[r2SCAN+rVV10] Cmc21 WP2(010) on P63/mmc Hf(10-10): interfacial work of separation = 5.04 J/m2, shortest interatomic distance across the interface = 2.59 angstrom, work function difference (WP2 minus Hf) = 1.06 eV
[r2SCAN+rVV10] orthorhombic ZrO2 (100)/rhombohedral Bi2Se3 (0001) stack: interfacial work of separation = 0.167 J/m2, shortest interatomic distance across the interface = 2.95 angstrom, interface dipole Δ = 0.221 eV
[r2SCAN+rVV10] P63/mmc NbSe2(0001) on Pnma Co2Si(001): interfacial work of separation = 1.35 J/m2, shortest interatomic distance across the interface = 2.26 angstrom, work function difference (NbSe2 minus Co2Si) = 0.939 eV
[r2SCAN+rVV10] Au (001) in contact with SrF2 (111) (remark: this method failed a lab check: a work of adhesion's change between two substrates): interfacial work of separation = 0.45 J/m2, work of adhesion W_ad (at most 2γ_metal) = 0.45 J/m2, wetting angle = 133 °
[r2SCAN+rVV10] cubic LaPd3 (111)/tetragonal Ta3B2 (100) stack: interfacial work of separation = 3.35 J/m2, shortest interatomic distance across the interface = 2.18 angstrom, work function difference (LaPd3 minus Ta3B2) = -0.586 eV
[r2SCAN+rVV10] R-3m CdCl2(0001) on R-3m Ge4As2Te7(0001): interfacial work of separation = 0.200 J/m2, shortest interatomic distance across the interface = 3.64 angstrom, interface dipole Δ = -0.0445 eV
[r2SCAN+rVV10] TiN (001) in contact with TaN-terminated tungsten carbide-type TaN (10−11): interfacial work of separation = 2.21 J/m2, work of adhesion W_ad (at most 2γ_metal) = 2.21 J/m2, wetting angle = 76.0 °, equilibrium interfacial distance d_0 = 2.18 angstrom
[r2SCAN+rVV10] orthorhombic PtO2 (100)/orthorhombic GeSe (100) stack: interfacial work of separation = 1.95 J/m2, shortest interatomic distance across the interface = 1.85 angstrom, interface dipole Δ = 1.92 eV
[r2SCAN+rVV10] cubic Al (111)/trigonal NiTe2 (0001) stack: interfacial work of separation = 0.971 J/m2, shortest interatomic distance across the interface = 2.78 angstrom, work function difference (Al minus NiTe2) = -0.539 eV
[r2SCAN+rVV10] hexagonal Nb4AlC3 (0001)/hexagonal Nb2GaC (0001) stack: interfacial work of separation = 5.57 J/m2, shortest interatomic distance across the interface = 3.08 angstrom, work function difference (Nb4AlC3 minus Nb2GaC) = -0.166 eV
[r2SCAN+rVV10] Mo(110) on TiC(001) (rock salt structure): interfacial work of separation = 3.89 J/m2, work of adhesion W_ad (at most 2γ_metal) = 3.89 J/m2, wetting angle = 81 °, equilibrium interfacial distance d_0 = 1.54 angstrom
[r2SCAN+rVV10] orthorhombic ThSe2 (001)/tetragonal NaMgAs (001) stack, lattice match 2: interfacial work of separation = 0.611 J/m2, shortest interatomic distance across the interface = 2.63 angstrom, interface dipole Δ = 2.46 eV
[r2SCAN+rVV10] R-3m LiCoO2(10-14) on I4/mmm SnF4(001): interfacial work of separation = 0.58 J/m2, shortest interatomic distance across the interface = 1.90 angstrom, interface dipole Δ = -2.45 eV
[r2SCAN+rVV10] P63mc CdSe(11-20) on I-42d CuInS2(101): interfacial work of separation = 0.54 J/m2, shortest interatomic distance across the interface = 2.53 angstrom, interface dipole Δ = -0.40 eV
[r2SCAN+rVV10] Cr (110) in contact with polar orthorhombic hafnia-type HfO2 (210) (remark: this method failed a lab check: a work of adhesion's change between two substrates): interfacial work of separation = 1.82 J/m2, work of adhesion W_ad (at most 2γ_metal) = 1.82 J/m2, wetting angle = 115 °
[r2SCAN+rVV10] C2/m CuAl(11-2) on P21/m TaSe3(001): interfacial work of separation = 1.14 J/m2, shortest interatomic distance across the interface = 2.38 angstrom, work function difference (CuAl minus TaSe3) = -1.25 eV
[r2SCAN+rVV10] R-3m NaYS2(0001) on Pnma YCuS2(001): interfacial work of separation = 0.548 J/m2, shortest interatomic distance across the interface = 2.23 angstrom, interface dipole Δ = -1.77 eV
[r2SCAN+rVV10] Pt (111) in contact with SnO (001) (remark: this method failed its lab check): interfacial work of separation = 2.33 J/m2, work of adhesion W_ad (at most 2γ_metal) = 2.33 J/m2, wetting angle = 84 °
[r2SCAN+rVV10] Pm-3m Ni3Si(110) on P-3m1 NiTe2(0001): interfacial work of separation = 2.58 J/m2, shortest interatomic distance across the interface = 2.46 angstrom, work function difference (Ni3Si minus NiTe2) = 0.0110 eV
[r2SCAN+rVV10] P3221 SiO2(10-10) on Pnnm FeSe2(010): interfacial work of separation = 1.76 J/m2, shortest interatomic distance across the interface = 1.95 angstrom, interface dipole Δ = 2.30 eV
[r2SCAN+rVV10] Ta(110) on CoO-ended PtCoO2(01−11) (delafossite structure) (remark: this method failed its lab check): interfacial work of separation = 4.19 J/m2, work of adhesion W_ad (at most 2γ_metal) = 4.19 J/m2, wetting angle = 62 °
[r2SCAN+rVV10] hexagonal Zr (10-10)/cubic ZrW2 (111) stack, lattice match 2: interfacial work of separation = 5.91 J/m2, shortest interatomic distance across the interface = 2.90 angstrom, work function difference (Zr minus ZrW2) = -1.18 eV
[r2SCAN+rVV10] Cmcm InBr(110) on I41/a SrAu2O4(112): interfacial work of separation = 1.77 J/m2, shortest interatomic distance across the interface = 2.02 angstrom, interface dipole Δ = -1.64 eV
[r2SCAN+rVV10] Sn (100) in contact with YOF (0001) (remark: this method failed a lab check: a work of adhesion's change between two substrates): interfacial work of separation = 0.31 J/m2, work of adhesion W_ad (at most 2γ_metal) = 0.31 J/m2, wetting angle = 119 °